Calculated properties

With DFT (r2SCAN), we obtain for Rb2LiRhF6 (space group R-3m) an electron density-of-states effective mass of 17 m₀, an effective density of states for electrons at T = 300 K of 1.7e+21 cm^-3, an E_CB2 − E_CB1 of 0.03 eV, a valence-band hole effective mass of 43 m₀, a valence band DOS mass of 35 m₀ and a valence-band effective DOS at 300 K of 5.1e+21 cm^-3.
Calculations on Cu2Au3Zn2 (space group C2/m) with DFT (r2SCAN) yield an imaginary part of the interband dielectric function at 0.5 eV of 63, an imaginary part of the interband dielectric function at 0.75 eV of 44, an imaginary part of the interband dielectric function at 1 eV of 31, an imaginary part of the interband dielectric function at 1.25 eV of 20, an imaginary part of the interband dielectric function at 1.5 eV of 15 and an imaginary part of the interband dielectric function at 2 eV of 8.4.
Calculations on LaPd6Bi (space group P4/mmm) with SCAN yield a density of states within about 0.2 eV of the Fermi energy of 0.296 states/eV per atom.
Calculations on IrTiCaO6 (space group P-31c, No. 163) with r2SCAN shifted to the HSE06 gap yield a n(E ⊥ c) at 589 nm of 3.27 and a real part of the refractive index for E ∥ c at 589 nm of 2.61.
Calculations on W2AlInO8 (space group P-3m1, No. 164) with HSE06+BSE yield a median optical transition energy of 8.242 eV.
With DFT (r2SCAN), we obtain for PtRh5V2 (space group Amm2, No. 38) an elastic modulus c44 of 151 GPa, an elastic modulus c55 of 106 GPa and an elastic modulus c66 of 104 GPa.
With DFT-LDA, we obtain for Sn4SSe2Te (space group P4mm) a calculated band gap E_g of 0.00 eV.
With DFT (r2SCAN), we obtain for Sc5AgS8 (space group F-43m, No. 216) a low-frequency dielectric constant of 13.9.
Calculations on Ge3C (space group P-4m2, No. 115) with DFT (r2SCAN) yield a ρ_calc of 5.639 g/cm3, an average distance from each atom to its closest neighbor of 2.167 angstrom, a mean nearest-neighbour (NN) distance of germanium for a coordination number of 4 of 2.274 angstrom and a mean nearest-neighbour (NN) distance of carbon for a coordination number of 4 of 2.102 angstrom.
With DFT (r2SCAN), we obtain for AgPt2Hf (space group P4/mmm, No. 123) an average volume per atom of 17.0 Å3/atom.
Calculations on CaFeIn3O4 (space group Cm) with DFT (r2SCAN) yield a highest magnetic moment on any atom of 3.03 μ_B and a magnitude of the spin polarization at the Fermi level of 30 %.
With r2SCAN+SOC, we obtain for In2GeTe (space group I-42d, No. 122) (remark: The undoped crystal's own electrons and holes change the coefficient by 10 μV/K or more up to 10¹⁸ per cm³ at 300 K, up to 10¹⁹ at 600 K and up to 10¹⁹ at 900 K, and the second set's often at heavier doping and lower temperature too. Those values, of which some even have their sign reversed, hang on the gap, and on giving electrons and holes the same relaxation time. r2SCAN usually makes a gap too narrow. HSE06 gives these bands a gap of 0.36 eV) an undoped thermopower at 300 K with ∇T along a of -166 μV K⁻¹, an undoped thermopower at 600 K with ∇T along a of -106 μV K⁻¹, an undoped thermopower at 900 K with ∇T along a of -87 μV K⁻¹, an undoped c-axis Seebeck coefficient at 300 K of -162 μV K⁻¹, an undoped c-axis Seebeck coefficient at 600 K of -106 μV K⁻¹ and an undoped c-axis Seebeck coefficient at 900 K of -85 μV K⁻¹.
With r2SCAN+rVV10, we obtain for Rb2TaTe3 (space group P-1) an elastic modulus c45 of -0.2 GPa, an elastic modulus c46 of 0.9 GPa and an elastic modulus c56 of 0.5 GPa.
With r2SCAN+rVV10, we obtain for AgC12N2H8Cl (space group C2) an E above hull of 221 meV atom⁻¹, an E_coh per atom of 5.25 eV per atom and a ρ_calc of 2.15 g/cm3.
Calculations on interstitial Ga in monoclinic GaTe (space group C2/m) with a hydrogen-like model (on r2SCAN+rVV10's band mass) (remark: a hydrogen-like estimate) yield a donor level below the CBM of 0.03 eV and a deepest defect energy level (above the VBM or below the CBM, whichever is closer) of 0.03 eV.
Calculations on Zn3WN4 (space group I-42m) with r2SCAN+D3(BJ)+SOC yield an enthalpy of formation of -0.41 eV per atom.